Computed values

| formula | space group | functional | structural energy difference relative to the P63/mmc form [meV atom⁻¹] |
|---|---|---|---|
| BN | P-6m2 | RPA@r2SCAN | 0.85 |